Within hybrid DFT (HSE06), LaV3O9 (space group P21/m) is found to have a magnetic moment of 0.00 μB per formula unit.
beryllium vanadium oxide (BeV₂O₆) (space group P2) was studied in hybrid DFT (HSE06), where its magnetic moment equals 0.00 μB per formula unit.
potassium sodium aluminum selenide (KNaAl₂Se₄) (space group I422) was studied in r2SCAN+rVV10, where its magnetic moment equals 0.00 μB per formula unit.
Within DFT-PBEsol, tantalum niobium carbide (TaNbC₂) (space group P4/nmm) is found to have a magnetic moment of 0.00 μB per formula unit.
scandium zirconium phosphide (ScZr₂P) (space group Cmcm) was studied in DFT (r2SCAN), where its magnetic moment equals 0.00 μB per formula unit.
LuSi2 (space group P6/mmm) was studied in DFT (r2SCAN), where its magnetic moment equals 0.00 μB per formula unit.
Within PBE0, sodium scandium titanium oxide (NaScTi₂O₆) (space group P312) is found to have a magnetic moment of 0.00 μB per formula unit.
Within DFT-PBE, γ′-CFe₄ is found to have a magnetic moment of 8.14 μB per formula unit.
Ge₂Te₅V₂ (space group P-3m1) was studied in hybrid DFT (HSE06) (remark: another spin order may be lower), where its magnetic moment equals 4.07 μB per formula unit.
Within DFT (r2SCAN), strontium magnesium titanium nitride (Sr₃MgTiN₄) (space group Pnna) is found to have a magnetic moment of 0.00 μB per formula unit.
Within r2SCAN+rVV10, tungsten titanium vanadium selenide (WTi₂VSe₈) (space group Cmm2) (remark: another spin order may be lower) is found to have a magnetic moment of 2.8 μB per formula unit.
Within revTPSS, bismuth iron aluminum oxide (BiFe₂AlO₆) (space group P4/mmm) (remark: another spin order may be lower) is found to have a magnetic moment of 5.82 μB per formula unit.
Within DFT (r2SCAN), calcium cadmium oxide (CaCd₄O₅) (space group I4/m) is found to have a magnetic moment of 0.00 μB per formula unit.
Within DFT (r2SCAN), yttrium tantalum cobalt boride (YTaCo₄B₄) (space group P4/mmm) is found to have a magnetic moment of 0.00 μB per formula unit.
Within DFT (r2SCAN), Y₂CoIr₃Ga₄ intermetallic (space group P-4m2) is found to have a magnetic moment of 0.00 μB per formula unit.
Fe2S3N (space group Pm) was studied in DFT (LDA) (remark: another spin order may be lower), where its magnetic moment equals 0.75 μB per formula unit.
Within DFT (r2SCAN), AsNUZn (space group R-3m) is found to have a magnetic moment of 2.0 μB per formula unit.
Within DFT (r2SCAN), AsKMgO₄ (space group P6₃) is found to have a magnetic moment of 0.00 μB per formula unit.
Within DFT-PBEsol, Co₇Ni₃ intermetallic (space group Amm2) is found to have a magnetic moment of 13.37 μB per formula unit.
vanadium platinum telluride (VPtTe₄) (space group P2/m) was studied in r2SCAN+rVV10 (remark: other calculations of this phase find no net moment), where its magnetic moment equals 1.78 μB per formula unit.
CrCo₅ intermetallic (space group P4/mmm) was studied in DFT-PBEsol (remark: another spin order may be lower), where its magnetic moment equals 6.07 μB per formula unit.
Within r2SCAN+U, potassium silver nickel fluoride (KAgNi₂F₆) (space group P4/mmm) is found to have a magnetic moment of 0.00 μB per formula unit.
Within DFT (r2SCAN), PdNi₂ intermetallic (space group C2/m) (remark: another spin order may be lower) is found to have a magnetic moment of 1.85 μB per formula unit.
Li2BaRuSi (space group P4/nmm) was studied in DFT (r2SCAN), where its magnetic moment equals 0.00 μB per formula unit.